DFT results

monoclinic CrZn2 [C2/m, No. 12] by r²SCAN → partial DOS of Cr 3d states at E_F per eV and Cr atom 0.37, partial DOS of Zn 3d states at E_F per eV and Zn atom 0.007
glassy lanthanum hafnium aluminum oxide (Hf/(La+Hf+Al) = 0.31, Al/(La+Hf+Al) = 0.2) by r2SCAN+rVV10 (remark: a learned potential made the glass) → harmonic heat capacity at 500 K 0.386 kJ/(kg K), harmonic heat capacity at 600 K 0.397 kJ/(kg K)
Co4CuAl3 [P4mm] by r²SCAN → magnetic moment per atom 0.72 Bohr magnetons per atom
SrO(100)/Zn3P2(001) by r2SCAN+rVV10 → separation work 0.807 J/m^2, closest atomic contact across the interface 2.02 angstrom, potential step due to the interface dipole -1.84 eV
InGaO3(0001)/hexagonal GaN(0001)A by r2SCAN+rVV10 → separation work 2.84 J/m^2, closest atomic contact across the interface 1.83 angstrom, potential step due to the interface dipole 2.20 eV
ZrS2 [R-3m], electrons by HSE06 + spin-orbit coupling → thermoelectric power at 900 K and a carrier density of 1e+18 cm⁻³ -714 μV/K, thermoelectric power at 900 K and a carrier density of 1e+19 cm⁻³ -516 μV/K, thermoelectric power at 900 K and a carrier density of 1e+20 cm⁻³ -321 μV/K, thermoelectric power at 900 K and a carrier density of 1e+21 cm⁻³ -145 μV/K
trigonal Zr2Ru [P-3m1, No. 164] by WC → mean density of states in a window of roughly ±0.2 eV centred on E_F 1.190 states/eV per atom
BaSrZnGa [F-43m] by r²SCAN → interband ε_2 at 0.5 eV 23, interband ε_2 at 0.75 eV 53, interband ε_2 at 1 eV 25, interband ε_2 at 1.25 eV 21, interband ε_2 at 1.5 eV 17, interband ε_2 at 2 eV 16
tetragonal Cs2FeF5 [P4/mmm, No. 123] by r2SCAN+U → Cs-site V_zz 7.88 ×10²¹ V/m², Cs quadrupolar asymmetry parameter η_Q 0.57, absolute value of eQV_zz/h at the cesium nucleus 0.653 MHz, highest NQR transition frequency for Cs 0.135 MHz, Fe-site V_zz 7.36 ×10²¹ V/m², Fe quadrupolar asymmetry parameter η_Q 0.00
orthorhombic YGe3 [Cmcm, No. 63], (110) face, terminated by Y over Ge by r²SCAN → scalar surface stress ½ Tr f (positive if tensile) -0.1 N/m
CoPdGe4 [R-3m] by r²SCAN → g(E_F) 0.31 per eV per atom
γ-selenious anhydride by r2SCAN and r2SCAN+rVV10 (remark: signs depend on the cell's orientation) → bare electronic contribution to r51 1.54 pm/V, bare electronic contribution to r33 2.30 pm/V, bare electronic contribution to r13 1.10 pm/V, bare electronic contribution to r42 0.47 pm/V, bare electronic contribution to r23 0.40 pm/V